Calculated properties

Na8SbSe7 (space group P-6m2), close pair / DFT-PBEsol (remark: doubtful: the moment doesn't fit the electron count, so bands are partly filled on this k-mesh) / calculated gap between filled and empty levels 0.000 eV
ordered HgSe0.5Te0.5 (space group R3m, #160), neutral Se-on-Hg antisite defect (Se_Hg) (next to 4 Te), 32-atom cell / DFT (LDA) / calculated gap between filled and empty levels 0.018 eV
indium aluminum arsenide (In2AlAs3) (space group P1, #1) / N12 / calculated gap between filled and empty levels 0.186 eV
Ga4In2As3Sb3 (space group P31m, #157) / GAM / calculated gap between filled and empty levels 0.000 eV